Q: What does PET-OMAD-S (machine-learned potential) give for Cu<sub>2</sub>Hg<sub>2</sub>CdTe<sub>5</sub> in R3m?
A: The ΔE<sub>f</sub> is -0.06 eV atom⁻¹.

Q: What does r²SCAN+rVV10 give for NbRbS<sub>2</sub> in P-6m2?
A: The ΔE<sub>f</sub> is -1.38 eV atom⁻¹.

Task: estimate the r2SCAN meta-GGA result for BiAu<sub>6</sub>PtBa<sub>2</sub> in C2/m.
Answer: ΔE<sub>f</sub> -0.49 eV atom⁻¹

Q: What does r2SCAN meta-GGA give for NbNi2Al in P63/mmc?
A: The ΔE<sub>f</sub> is -0.47 eV atom⁻¹.

Q: What does r2SCAN meta-GGA give for ZnCa<sub>2</sub>O<sub>3</sub> in P2<sub>1</sub>/m?
A: The ΔE<sub>f</sub> is -2.63 eV atom⁻¹.

Q: What does DFT (PBEsol) give for Ge<sub>4</sub>C in C2/m?
A: The ΔE<sub>f</sub> is 0.37 eV atom⁻¹.

Q: What does r2SCAN meta-GGA give for Cu<sub>4</sub>SrSi<sub>2</sub> in Cmmm?
A: The ΔE<sub>f</sub> is -0.23 eV atom⁻¹.

Task: estimate the r²SCAN+rVV10 result for MnNaCsSe<sub>3</sub> in P2<sub>1</sub>/m.
Answer: ΔE<sub>f</sub> -0.99 eV atom⁻¹

Q: What does DFT (PBEsol) give for MgPtPdSi in F-43m?
A: The ΔE<sub>f</sub> is -0.66 eV atom⁻¹.

Q: What does r2SCAN meta-GGA give for PtPd<sub>2</sub>Sc in P4/mmm?
A: The ΔE<sub>f</sub> is -0.96 eV atom⁻¹.

Task: estimate the r2SCAN meta-GGA result for Ir<sub>3</sub>AgO<sub>8</sub> in Cmmm.
Answer: ΔE<sub>f</sub> -0.71 eV atom⁻¹

Q: What does r²SCAN+rVV10 give for LaPb<sub>2</sub>TlBr<sub>8</sub> in P2/m?
A: The ΔE<sub>f</sub> is -1.38 eV atom⁻¹.

Task: estimate the r2SCAN meta-GGA result for AlCo<sub>5</sub> in P-62m.
Answer: ΔE<sub>f</sub> -0.07 eV atom⁻¹

Task: estimate the r2SCAN meta-GGA result for ScZr4Ni5Sn5 in R3m.
Answer: ΔE<sub>f</sub> -0.73 eV atom⁻¹

Task: estimate the MS-B86bl result for stannite Cu2ZnGeS4 in I-42m.
Answer: ΔE<sub>f</sub> -0.35 eV atom⁻¹

Task: estimate the r2SCAN meta-GGA result for Sn<sub>2</sub>Au in R-3m.
Answer: ΔE<sub>f</sub> -0.03 eV atom⁻¹
As measured, Sn2Au (Pbca) has a formation enthalpy of -10.14 kcal/mol (298.15 K).

Q: What does r2SCAN meta-GGA give for Zn<sub>4</sub>Co<sub>5</sub>Mn in P4/mmm?
A: The ΔE<sub>f</sub> is 0.03 eV atom⁻¹.

Task: estimate the BEEF-vdW result for Al<sub>5</sub>CuNi<sub>4</sub> in P4/mmm (remark: doubtful: it includes the strain energy of another functional's geometry).
Answer: ΔE<sub>f</sub> -0.57 eV atom⁻¹

Task: estimate the r2SCAN meta-GGA result for MgSr<sub>6</sub>Ba in Amm2.
Answer: ΔE<sub>f</sub> 0.01 eV atom⁻¹

Task: estimate the r²SCAN+rVV10 result for SnUIn<sub>2</sub>Te<sub>4</sub> in P2/m.
Answer: ΔE<sub>f</sub> -0.51 eV atom⁻¹

Task: estimate the r2SCAN meta-GGA result for K<sub>2</sub>SiCl<sub>6</sub> in Fm-3m.
Answer: ΔE<sub>f</sub> -1.73 eV atom⁻¹

Q: What does r2SCAN meta-GGA give for Nb<sub>2</sub>Sn<sub>2</sub>O<sub>7</sub> in C2/m?
A: The ΔE<sub>f</sub> is -2.27 eV atom⁻¹.

Q: What does r2SCAN meta-GGA give for Co<sub>4</sub>LaCaP<sub>4</sub> in P4/mmm?
A: The ΔE<sub>f</sub> is -0.93 eV atom⁻¹.

Task: estimate the r2SCAN meta-GGA result for LiSnCl3 in R3c.
Answer: ΔE<sub>f</sub> -1.51 eV atom⁻¹

Q: What does r2SCAN meta-GGA give for potassium dawsonite (KAl(CO<sub>3</sub>)(OH)<sub>2</sub>)?
A: The ΔE<sub>f</sub> is -1.99 eV atom⁻¹.

Task: estimate the r2SCAN meta-GGA result for MnW in Pm-3m.
Answer: ΔE<sub>f</sub> 0.27 eV atom⁻¹

Q: What does SCAN give for SnHgAgCuSe<sub>4</sub> in I-4 (remark: doubtful: it includes the strain energy of another functional's geometry)?
A: The ΔE<sub>f</sub> is -0.26 eV atom⁻¹.

Q: What does r2SCAN meta-GGA give for Mo<sub>14</sub>VZr in Cmmm?
A: The ΔE<sub>f</sub> is -0.02 eV atom⁻¹.

Task: estimate the r²SCAN+rVV10 result for Hg2SnBr2 in R-3m.
Answer: ΔE<sub>f</sub> -0.36 eV atom⁻¹

Task: estimate the r2SCAN meta-GGA result for WTaNaN<sub>4</sub> in Pmn2<sub>1</sub>.
Answer: ΔE<sub>f</sub> -0.79 eV atom⁻¹

Q: What does r2SCAN meta-GGA give for CuCdRhF6 in P42nm?
A: The ΔE<sub>f</sub> is -1.88 eV atom⁻¹.

Q: What does r²SCAN+D4 give for Bi<sub>2</sub>Hg<sub>3</sub>Sb<sub>2</sub> in R3m?
A: The ΔE<sub>f</sub> is 0.03 eV atom⁻¹.